Within r²SCAN + SOC, p-type carriers in La4As2O4S5 (P1) is found to have a peak relaxation-time-normalized power factor at room temperature of 7.1 ×10¹⁰ W/(m K² s), a peak relaxation-time-normalized power factor at 600 K of 11 ×10¹⁰ W/(m K² s) and a peak relaxation-time-normalized power factor at 900 K of 12 ×10¹⁰ W/(m K² s). Measurements on CuCl (F-43m) find a band gap of 3.4 eV (direct). zinc blende copper(I) chloride (F-43m) was studied in HSE06+D3, where its calculated lowest direct bandgap equals 2.42 eV.